Computed values

K2Hg5Se6 (P-4m2) by a learned potential -> height above the crystal of the lowest other structure that a search finds, as a learned potential, and not DFT, relaxes both -94 meV per atom
tribasic sodium phosphate (Pmn2_1) by a learned potential -> height above the crystal of the lowest other structure that a search finds, as a learned potential, and not DFT, relaxes both -7 meV per atom